DFT results

Calculations on ordered Ta0.5Nb0.5Pt (No. 65) with r²SCAN yield a Drude plasma energy of 6.5 eV, an rms electron speed at EF of 0.70 ×10⁶ m/s, a ħω_ln of 16 meV, a ħω̄_2 of 18 meV, a product λ⟨ω²⟩ of electron-phonon coupling strength and mean-square phonon energy of 110 meV² and a λ-weighted median phonon energy of 16 meV.
With PBEsol+SOC, we obtain for ThCu2 (P6/mmm) a Drude plasma energy of 4.4 eV, an rms electron speed at EF of 0.44 ×10⁶ m/s, a spin-summed density of states at the Fermi energy of 0.72 per eV per atom, a dimensionless electron–phonon coupling (EPC) strength λ of 0.50, an electron-phonon coupling parameter for transport of 0.52 and a phonon energy ħω where cumulative λtr(ω) reaches λtr/2 of 11 meV.
Calculations on A15 W3Si with r²SCAN yield a Drude plasma energy of 6.0 eV, an rms electron speed at EF of 0.74 ×10⁶ m/s, a spin-summed density of states at the Fermi energy of 0.38 per eV per atom, a dimensionless electron–phonon coupling (EPC) strength λ of 0.46, an electron-phonon coupling parameter for transport of 0.45 and a phonon energy ħω where cumulative λtr(ω) reaches λtr/2 of 17 meV.
Calculations on LaAuIn (P-62m) with PBEsol+SOC yield a Drude plasma energy of 2.6 eV, an rms electron speed at EF of 0.37 ×10⁶ m/s, a ħω_ln of 9.2 meV, a ħω̄_2 of 11 meV, a product λ⟨ω²⟩ of electron-phonon coupling strength and mean-square phonon energy of 29 meV² and a λ-weighted median phonon energy of 9.8 meV.
With PBEsol+SOC, we obtain for PtGe2 (No. 58) a plasma frequency along the a axis of 3.8 eV, a plasma frequency along the b axis of 4.6 eV and a Drude plasma energy ħω_p in the c direction of 3.4 eV.
Calculations on Ti3Se2 (No. 139) with r²SCAN yield a Drude plasma energy of 2.9 eV, an rms electron speed at EF of 0.40 ×10⁶ m/s, a spin-summed density of states at the Fermi energy of 0.38 per eV per atom, a dimensionless electron–phonon coupling (EPC) strength λ of 0.25, an electron-phonon coupling parameter for transport of 0.30 and a phonon energy ħω where cumulative λtr(ω) reaches λtr/2 of 19 meV.
Calculations on DyCoC2 (No. 38) with r²SCAN yield a Drude plasma energy of 2.2 eV, an rms electron speed at EF of 0.26 ×10⁶ m/s, a spin-summed density of states at the Fermi energy of 0.32 per eV per atom, a dimensionless electron–phonon coupling (EPC) strength λ of 0.25, an electron-phonon coupling parameter for transport of 0.26 and a phonon energy ħω where cumulative λtr(ω) reaches λtr/2 of 30 meV.
Calculations on LaPtAgAl2 (P4/nmm) with PBEsol+SOC yield a Drude plasma energy of 4.0 eV, an rms electron speed at EF of 0.45 ×10⁶ m/s, a spin-summed density of states at the Fermi energy of 0.61 per eV per atom, a dimensionless electron–phonon coupling (EPC) strength λ of 0.51, an electron-phonon coupling parameter for transport of 0.53 and a phonon energy ħω where cumulative λtr(ω) reaches λtr/2 of 10 meV.
Calculations on PdCrO2 delafossite with GGA-PBEsol yield a plasma energy ħω_p per spin of 2.4 eV, a N(EF) per spin of 0.071 per eV per atom, an electron–phonon coupling constant λ for each spin channel of 0.068 and a transport e-ph coupling strength for each spin direction of 0.073.
With PBEsol+SOC, we obtain for hexagonal TaSi2 a plasma frequency along the a axis of 3.2 eV and a Drude plasma energy ħω_p in the c direction of 4.0 eV. Experiment gives TaSi2 (P6422) a plasma energy of 2.6 eV (optical) and a plasma energy of 3.45 eV (optical).
Calculations on SrAu4Cd2 (No. 139) with r²SCAN yield a Drude plasma energy of 5.4 eV, an rms electron speed at EF of 0.95 ×10⁶ m/s, a spin-summed density of states at the Fermi energy of 0.26 per eV per atom, a dimensionless electron–phonon coupling (EPC) strength λ of 0.33, an electron-phonon coupling parameter for transport of 0.34 and a phonon energy ħω where cumulative λtr(ω) reaches λtr/2 of 6.9 meV.
Calculations on HfGeSe (No. 129) with r²SCAN yield a plasma frequency along the a axis of 3.2 eV and a Drude plasma energy ħω_p in the c direction of 1.1 eV.
Calculations on HfNiAu (No. 107) with r²SCAN yield a plasma frequency along the a axis of 4.7 eV and a Drude plasma energy ħω_p in the c direction of 3.7 eV.
Calculations on BaZnIn2Sn (No. 107) with r²SCAN yield a plasma frequency along the a axis of 3.8 eV and a Drude plasma energy ħω_p in the c direction of 2.4 eV.
Calculations on TaRu3 (I4/mmm) with PBEsol+SOC yield a Drude plasma energy of 5.9 eV, an rms electron speed at EF of 0.44 ×10⁶ m/s, a ħω_ln of 17 meV, a ħω̄_2 of 19 meV, a product λ⟨ω²⟩ of electron-phonon coupling strength and mean-square phonon energy of 240 meV² and a λ-weighted median phonon energy of 18 meV.
Calculations on LaRh6Si4 (No. 187) with r²SCAN yield a Drude plasma energy of 3.4 eV, an rms electron speed at EF of 0.46 ×10⁶ m/s, a ħω_ln of 21 meV, a ħω̄_2 of 26 meV, a product λ⟨ω²⟩ of electron-phonon coupling strength and mean-square phonon energy of 150 meV² and a λ-weighted median phonon energy of 21 meV.